At the r2SCAN+rVV10 level, ε-In2S3 shows a volume of the conventional unit cell (hexagonal axes) of 661.5 Å³ and a number of formula units Z of 6.
At the PBE level, hexagonal CsKNaSb [P-6m2, no. 187] shows a unit cell volume (Z = 1) of 228.4 Å³ and a volume per atom of 57.09 Å³.
At the r2SCAN+rVV10 level, orthorhombic CsTlTe5 [Cmcm, no. 63] shows a cell volume (Z = 4) of 1069 Å³.
According to PBE, cubic Na2Te [Fm-3m, no. 225] has a unit cell volume of 393.1 Å³ and a number of atoms in the cell of 12.
At the r2SCAN+U level, double perovskite Sr2CuTeO6 shows a cell volume V of 251.2 Å³ and a number of formula units Z of 2.
At the r2SCAN-L level, trigonal Mg2Y3Sn [P-3m1, no. 164] shows a volume of the conventional unit cell of 158.0 Å³, a number of formula units Z of 1 and a volume per atom of 26.34 Å³.
According to PBEsol, monoclinic Cu2CdGeSeS3 [Cm, no. 8] has a unit cell volume (16 atoms) of 323.5 Å³.
At the MACE-MPA-0 (machine-learned potential) level, hexagonal Ti6CuGa2 [P-62m, no. 189] shows a volume of the unit cell of 145.4 Å³, a number of formula units Z of 1 and a volume per atom of 16.16 Å³.
At the HSE06 level, pyrite-type ZnSe2 [Pa-3, no. 205] shows a unit cell volume (Z = 4) of 252.0 Å³.
At the PBEsol level, triclinic BeCu2SnSe3S [P1, no. 1] shows a unit cell volume (Z = 1) of 162.1 Å³.
At the PET-OMAD-S (machine-learned potential) level, orthorhombic Hf3TaCN3 [Pmm2, no. 25] shows a unit-cell volume of 90.52 Å³, a number of atoms in the cell of 8 and a volume per atom of 11.32 Å³.
At the r2SCAN level, half-Heusler TiNiGe [F-43m, no. 216] shows a unit cell volume of 177.4 Å³, a number of formula units Z of 4 and a volume per atom of 14.78 Å³.
According to r2SCAN, cubic Mg31ZnO32 [Pm-3m, no. 221] has a cell volume (Z = 1) of 595.2 Å³ and a volume per atom of 9.300 Å³.
According to r2SCAN, monoclinic AgCuAl4 [C2/m, no. 12] has a unit cell volume of 185.0 Å³ and a number of atoms in the cell of 12.
According to r2SCAN, monoclinic Mn16NiRh15Si16 [Cm, no. 8] has a conventional cell volume (96 atoms) of 1326 Å³.
At the SevenNet-0 (machine-learned potential) level, rhombohedral KLiNb2O6 [R3, no. 146] shows a conventional cell volume (hexagonal axes) of 394.5 Å³, a number of formula units Z of 3 and a volume per atom of 13.15 Å³.
According to PBE, orthorhombic TlAg3Te2 [Pmn21, no. 31] has a cell volume (12 atoms) of 351.8 Å³.
At the PET-MAD-S 1.6+D3(BJ) (machine-learned potential) level, orthorhombic MgCdHg2Te4 [Pmm2, no. 25] shows a cell volume of 274.5 Å³ and a number of atoms in the cell of 8.
At the PET-OMat-S (machine-learned potential) level, tetragonal CuNi2AlTe4 [I-4, no. 82] shows a volume of the conventional unit cell of 408.0 Å³ and a number of formula units Z of 2.
At the r2SCAN0 level, monoclinic Sr16CuZr7O32 [P2/m, no. 10] shows a unit cell volume (56 atoms) of 835.0 Å³.
At the r2SCAN level, orthorhombic RbNaSiO3 [Aea2, no. 41] shows a volume of the conventional unit cell (Z = 8) of 797.8 Å³.
At the r2SCAN level, tetragonal Ba4Ge3O10 [I4/mmm, no. 139] shows a unit-cell volume (34 atoms) of 448.3 Å³.
According to PBEsol, monoclinic CSi2N4 [P21/m, no. 11] has a volume of the unit cell (Z = 2) of 126.0 Å³.
At the r2SCAN level, TaRu2Al6 [Fmmm] shows a unit cell volume of 528.1 Å³, a number of atoms in the cell of 36 and a volume per atom of 14.67 Å³.